Simulation summary

Compound, Symmetry, Method, Result
Ta9VO25, I-4, r2SCAN with spin–orbit coupling, valence-band spin splitting Δ_v 4 meV; magnitude of the conduction-band spin splitting 11 meV; conduction-band spin-splitting coefficient α 0.11 eV Å
tetragonal Rb3Mg2Cl7, I4/mmm, r2SCAN with spin–orbit coupling, valence-band spin splitting Δ_v 0.00 meV; spin-splitting parameter α of the valence band 0.00 eV Å; magnitude of the conduction-band spin splitting 0.00 meV; conduction-band spin-splitting coefficient α 0.00 eV Å
rhombohedral ordered Rb0.5Li0.5HgCl3, R-3, r2SCAN with spin–orbit coupling, valence-band spin splitting Δ_v 0.00 meV; spin-splitting parameter α of the valence band 0.00 eV Å; magnitude of the conduction-band spin splitting 0.00 meV; conduction-band spin-splitting coefficient α 0.00 eV Å
orthorhombic NaCuZrS3, Cmcm, r2SCAN with spin–orbit coupling, valence-band spin splitting Δ_v 0.00 meV; spin-splitting parameter α of the valence band 0.00 eV Å; magnitude of the conduction-band spin splitting 0.00 meV; conduction-band spin-splitting coefficient α 0.00 eV Å
monoclinic Sr2LaTaO6, P21/c, r2SCAN with spin–orbit coupling, valence-band spin splitting Δ_v 0.00 meV; spin-splitting parameter α of the valence band 0.00 eV Å; magnitude of the conduction-band spin splitting 0.00 meV; conduction-band spin-splitting coefficient α 0.00 eV Å
monoclinic YAgTeS, P21, r2SCAN with spin–orbit coupling, valence-band spin splitting Δ_v 17 meV; spin-splitting parameter α of the valence band 0.39 eV Å; magnitude of the conduction-band spin splitting 8 meV
monoclinic ordered Mg0.5Cd0.5S, C2/m, r2SCAN with spin–orbit coupling, valence-band spin splitting Δ_v 0.00 meV; spin-splitting parameter α of the valence band 0.00 eV Å; magnitude of the conduction-band spin splitting 0.00 meV; conduction-band spin-splitting coefficient α 0.00 eV Å
orthorhombic dirubidium peroxide, Cmce, r2SCAN with spin–orbit coupling, valence-band spin splitting Δ_v 0.00 meV; spin-splitting parameter α of the valence band 0.00 eV Å; magnitude of the conduction-band spin splitting 0.00 meV; conduction-band spin-splitting coefficient α 0.00 eV Å
triclinic C15H23NO5, P1, r2SCAN with spin–orbit coupling, valence-band spin splitting Δ_v 0.00 meV; magnitude of the conduction-band spin splitting 0.00 meV
Cd8Te7Se, F-43m, r2SCAN with spin–orbit coupling, valence-band spin splitting Δ_v 0.00 meV; magnitude of the conduction-band spin splitting 0.00 meV
CaSn2S5, Pmmn, r2SCAN with spin–orbit coupling, valence-band spin splitting Δ_v 0.00 meV; spin-splitting parameter α of the valence band 0.00 eV Å; magnitude of the conduction-band spin splitting 0.00 meV; conduction-band spin-splitting coefficient α 0.00 eV Å
monoclinic RbHgCl2F, P21/m, r2SCAN with spin–orbit coupling, valence-band spin splitting Δ_v 0.00 meV; spin-splitting parameter α of the valence band 0.00 eV Å; magnitude of the conduction-band spin splitting 0.00 meV; conduction-band spin-splitting coefficient α 0.00 eV Å
monoclinic Cs5IF4, C2/m, r2SCAN with spin–orbit coupling, valence-band spin splitting Δ_v 0.00 meV; spin-splitting parameter α of the valence band 0.00 eV Å; magnitude of the conduction-band spin splitting 0.00 meV; conduction-band spin-splitting coefficient α 0.00 eV Å
RbAcF4, P4/mmm, r2SCAN with spin–orbit coupling, valence-band spin splitting Δ_v 0.00 meV; spin-splitting parameter α of the valence band 0.00 eV Å; magnitude of the conduction-band spin splitting 0.00 meV; conduction-band spin-splitting coefficient α 0.00 eV Å
trigonal C6H15SSb, P31c, r2SCAN with spin–orbit coupling, valence-band spin splitting Δ_v 0.00 meV; magnitude of the conduction-band spin splitting 0.00 meV
monoclinic Y5As2O10Cl, C2/m, r2SCAN with spin–orbit coupling, valence-band spin splitting Δ_v 0.00 meV; spin-splitting parameter α of the valence band 0.00 eV Å; magnitude of the conduction-band spin splitting 0.00 meV; conduction-band spin-splitting coefficient α 0.00 eV Å
rhombohedral caesium iodate, R3m, r2SCAN with spin–orbit coupling, valence-band spin splitting Δ_v 26 meV; spin-splitting parameter α of the valence band 0.25 eV Å; magnitude of the conduction-band spin splitting 61 meV; conduction-band spin-splitting coefficient α 0.59 eV Å
monoclinic GaAl2(PO4)3, C2, r2SCAN with spin–orbit coupling, valence-band spin splitting Δ_v 2 meV; magnitude of the conduction-band spin splitting 0.00 meV
orthorhombic Cs2LiCaBr5, Cmc21, r2SCAN with spin–orbit coupling, valence-band spin splitting Δ_v 0.00 meV; magnitude of the conduction-band spin splitting 0.00 meV
rhombohedral Na8Si7O18, R-3m, r2SCAN with spin–orbit coupling, valence-band spin splitting Δ_v 0.00 meV; spin-splitting parameter α of the valence band 0.00 eV Å; magnitude of the conduction-band spin splitting 0.00 meV; conduction-band spin-splitting coefficient α 0.00 eV Å
RhP3O9, Cc, r2SCAN with spin–orbit coupling, valence-band spin splitting Δ_v 0.00 meV; magnitude of the conduction-band spin splitting 1 meV
orthorhombic Ba3In2Sb4, Pnnm, r2SCAN with spin–orbit coupling, valence-band spin splitting Δ_v 0.00 meV; spin-splitting parameter α of the valence band 0.00 eV Å; magnitude of the conduction-band spin splitting 0.00 meV; conduction-band spin-splitting coefficient α 0.00 eV Å
rhombohedral Na2AgRhBr6, R3, r2SCAN with spin–orbit coupling, valence-band spin splitting Δ_v 7 meV; spin-splitting parameter α of the valence band 0.12 eV Å; magnitude of the conduction-band spin splitting 0.00 meV
monoclinic CdICl, P21/m, r2SCAN with spin–orbit coupling, valence-band spin splitting Δ_v 0.00 meV; spin-splitting parameter α of the valence band 0.00 eV Å; magnitude of the conduction-band spin splitting 0.00 meV; conduction-band spin-splitting coefficient α 0.00 eV Å